First-principles data

MgHg2ZnSe4 (Aem2) / N12 (remark: doubtful: it includes the strain energy of another functional's geometry) / energy relative to the I-42m ordering 1.607 meV atom⁻¹